Calculated properties

crystal; symmetry; system; functional; remark; result
Pb2(BO3)Br; P321; N on O's site; DFT-HSE06; -; "(0/1+) charge transition level above the VBM 0.55 eV; donor ionization energy (0/1+) 3.74 eV; acceptor ionization energy (1-/0) 1.53 eV; (1-/0) charge transition level below the CBM 2.76 eV"
Ni-Ga compound Ni5Ga; C2/m; -; DFT-r2SCAN; -; "per-atom electron population of the occupied Ni(3d) states 8.8; DOS-weighted average of E − E_F over occupied Ni 3d states -2.09 eV; per-atom electron population of the occupied Ga(4s) states 1.3; DOS-weighted average of E − E_F over occupied Ga 4s states -7.84 eV; per-atom electron population of the occupied Ga(4p) states 2.7; DOS-weighted average of E − E_F over occupied Ga 4p states -4.38 eV"
ZrSBr; F-43m; -; DFT-r2SCAN; -; magnetic moment per atom 0.0 μB/atom
Cr-Au-Al compound CrAu8Al2; C2/m; -; DFT-r2SCAN; -; "Cr-site μ_spin magnitude (incl. SOC) 3.78 μ_B; spin contribution to the total magnetic moment with SOC 4.20 μB per formula unit"
Hf2ZrGeO8; I-42m; -; DFT-r2SCAN; -; specific heat at constant volume at 298 K 0.339 J g⁻¹ K⁻¹
Ba2NF; R-3m; -; r2SCAN + spin-orbit coupling; The undoped crystal's own electrons and holes change the coefficient by 10 μV/K or more up to 10¹⁹ per cm³ at 900 K, and the second set's often at heavier doping and lower temperature too. Those values, of which some even have their sign reversed, hang on the gap, and on giving electrons and holes the same relaxation time. r2SCAN usually makes a gap too narrow. HSE06 gives these bands a gap of 1.89 eV; "a-axis Seebeck coefficient α_a (undoped, T = 900 K) -572 μV/K; intrinsic Seebeck coefficient along the c axis at 900 K -708 μV/K"
ZrTeS; Pm; -; r2SCAN+rVV10; -; "NN Zr–S separation 2.60 Å; NN Zr–Te separation 2.95 Å"
Mg2Co5GeB2; P4/mbm; -; r2SCAN+DMFT at 600 K with a fixed double counting, paramagnetic; -; "energy gap from paramagnetic DMFT 0.0 eV; mass enhancement m*/m from DFT+DMFT 1.33; instantaneous on-site magnetic moment m_inst (DMFT) 1.325 μ_B; long-lived local magnetic moment (DMFT) 0.09 μ_B"